* Zn2Gd (#74): DFT-r2SCAN shear modulus 29.9 GPa, Young's modulus 77.9 GPa, Poisson ratio 0.30, density 7.93 g/cm³, hydrostatic bulk modulus 64.3 GPa, universal anisotropy index 0.68